monoclinic CoPdNi2 (space group C2/m)
functional: DFT (PBEsol)
remark: another spin order may be lower
magnetic moment per formula unit: 3.42 μB

MnFeCoNi9 (space group Amm2)
functional: DFT (PBEsol)
remark: another spin order may be lower
total magnetic moment: 13.37 μB/formula unit

tetragonal NbMnGa (space group I4mm)
functional: DFT (PBEsol)
remark: doubtful
total spin moment: 0.22 μB per formula unit

tetragonal Cs2HgSn (space group I-4c2)
functional: r2SCAN meta-GGA
net magnetic moment: 0.00 μB/formula unit

rhombohedral Ag6VF12 (space group R-3)
functional: r2SCAN meta-GGA
remark: the magnetic order is undecided
magnetic moment: 1.00 μB/formula unit

Sc5Rh2In4 (space group Pbam)
functional: r2SCAN meta-GGA
total moment μ_tot: 0.00 μB per formula unit

orthorhombic Ti2Co7 (space group Fmmm)
functional: r2SCAN meta-GGA
remark: doubtful
total moment μ_tot: 9.48 μB per formula unit

tetragonal Li6ZnO4 (space group P4_2/nmc)
functional: r2SCAN meta-GGA
total spin moment per formula unit: 0.00 μB

tetragonal PtCrTaO6 (space group P4_2nm)
functional: r²SCAN+U
total magnetic moment: 0.00 μB/formula unit

tetragonal Bi2InO4F (space group I-4m2)
functional: r2SCAN meta-GGA
net magnetic moment: 0.00 μB/formula unit

tetragonal CsWReSiN6 (space group I4_1/a)
functional: r2SCAN meta-GGA
net magnetic moment: 0.00 μB/formula unit

tetragonal Rb5RhTeO2 (space group P4/mmm)
functional: HSE06 hybrid DFT
remark: another spin order may be lower
magnetic moment per formula unit: 2.00 μB

triclinic BiTiNbO6 (space group P1)
functional: r2SCAN meta-GGA
total magnetic moment per formula unit: 0.00 μ_B

orthorhombic HoCd4 (space group Imma)
functional: r2SCAN meta-GGA
remark: 4f moments left out
total spin moment per formula unit: 0.00 μB

orthorhombic LiCa4AgAs2Se2 (space group Pmmn)
functional: HSE06 hybrid DFT
total spin moment: 0.00 μB/formula unit

orthorhombic Hf3Ni2Si3 (space group Cmcm)
functional: r2SCAN meta-GGA
net magnetic moment: 0.00 μB per formula unit